{"compound": "orthorhombic EuMgAl3", "space_group": "F222", "method": "optB86b-vdW+U", "remark": "another spin order may be lower", "total magnetization [μB per formula unit]": 7.06}
{"compound": "orthorhombic AgCu3Co2Sn2", "space_group": "Amm2", "method": "LDA", "remark": "another spin order may be lower", "total spin moment [μB per formula unit]": 0.75}
{"compound": "Mn3Al", "space_group": "Fm-3m", "method": "WC", "remark": "not the ground state; doubtful: the run may have ended in a false, metastable or unconverged electronic or spin state", "magnetic moment [μB per formula unit]": 2.60}
{"compound": "orthorhombic Ti3Al2Sn", "space_group": "Cmmm", "method": "r2SCAN", "total spin moment [μB/formula unit]": 0.00}
{"compound": "RbCoScCl6", "space_group": "C2", "method": "r²SCAN+U+rVV10", "magnetic moment [μB per formula unit]": 3.00}
{"compound": "tetragonal In2Sn3Si2", "space_group": "I4/mmm", "method": "r2SCAN", "magnetic moment [μB/formula unit]": 0.00}
{"compound": "orthorhombic CrAgAl2", "space_group": "Pmm2", "method": "r2SCAN", "total spin moment per formula unit [μB]": 0.07}
{"compound": "tetragonal Y4AsS3", "space_group": "I4/mmm", "method": "r2SCAN", "magnetic moment [μB/formula unit]": 0.00}
{"compound": "LuTe3", "space_group": "P4/nmm", "method": "r²SCAN+rVV10", "total magnetic moment [μB per formula unit]": 0.00}
{"compound": "monoclinic Ca2CuGa", "space_group": "P2_1/m", "method": "PBEsol", "total magnetization per formula unit [μ_B]": 0.00}
{"compound": "orthorhombic Ti3IrN", "space_group": "Imma", "method": "r2SCAN", "net moment per formula unit [μB]": 0.00}
{"compound": "PdSBr2", "space_group": "P-1", "method": "r²SCAN+rVV10", "net magnetic moment [μB/formula unit]": 0.00}
{"compound": "cubic BaGa3SCl3", "space_group": "Pm-3m", "method": "r²SCAN+D3", "net moment [μB/formula unit]": 0.00}
{"compound": "LiFeF4", "space_group": "I41md", "method": "r²SCAN+U", "magnetic moment per formula unit [μB]": 0.00}
{"compound": "monoclinic Sr3Nd4O9", "space_group": "C2/m", "method": "r²SCANh", "remark": "4f moments left out", "total spin moment [μB per formula unit]": 0.00}
{"compound": "monoclinic Bi2CrS4", "space_group": "C2/m", "method": "r2SCAN", "total spin moment per formula unit [μB]": 4.00}
{"compound": "triclinic Na4TeO5", "space_group": "P-1", "method": "r²SCAN+rVV10", "magnetic moment [μB per formula unit]": 0.00}
{"compound": "orthorhombic LiMgSbO4", "space_group": "Imma", "method": "HSE06", "magnetic moment [μB/formula unit]": 0.00}
{"compound": "NaCl-type YS", "method": "r²SCAN+rVV10", "net magnetic moment [μB per formula unit]": 0.00}
{"compound": "rhombohedral Mn2Cr3AlS8", "space_group": "R-3m", "method": "PBEsol+SOC", "remark": "other calculations of this phase find no net moment", "net magnetic moment [μB/formula unit]": 1.00}
{"compound": "MnGa3O6", "space_group": "P-1", "method": "r2SCAN", "total magnetic moment per formula unit [μB]": 0.00}
{"compound": "tetragonal MgTaCo4Ga2", "space_group": "P4/mmm", "method": "r2SCAN", "remark": "another spin order may be lower", "magnetic moment [μB/formula unit]": 1.58}
{"compound": "perovskite KCuF3", "space_group": "I4/mcm", "method": "HSE06", "remark": "in its own antiferromagnetic order", "magnetic moment [μB/formula unit]": 0.00}
{"compound": "tetragonal TlBiO2Br", "space_group": "P4/mmm", "method": "r²SCAN+rVV10", "total spin moment [μB/formula unit]": 0.00}
{"compound": "tetragonal LiOH", "space_group": "P4/nmm", "method": "r²SCAN+rVV10", "net moment per formula unit [μB]": 0.00}
{"compound": "orthorhombic Ba2CuS3", "space_group": "Immm", "method": "r²SCAN+rVV10", "total magnetization per formula unit [μ_B]": 0.00}
{"compound": "cubic Na2LiSb", "space_group": "F-43m", "method": "r²SCAN+rVV10", "magnetic moment [μB per formula unit]": 0.00}
{"compound": "rhombohedral Sr3Nb2O8", "space_group": "R-3m", "method": "HSE06", "magnetic moment [μB per formula unit]": 0.00}
{"compound": "ZrMo2O5", "space_group": "C2/c", "method": "r2SCAN", "total magnetization [μB per formula unit]": 0.00}
{"compound": "NiPdSb2", "space_group": "P-3m1", "method": "r²SCAN+rVV10", "total spin moment [μB/formula unit]": 0.00}
{"compound": "rhombohedral RbZr5Ta2N8", "space_group": "R-3m", "method": "r2SCAN", "magnetic moment [μB per formula unit]": 0.00}
{"compound": "monoclinic NaLiSO4", "space_group": "Cc", "method": "HSE06", "total spin moment [μB/formula unit]": 0.00}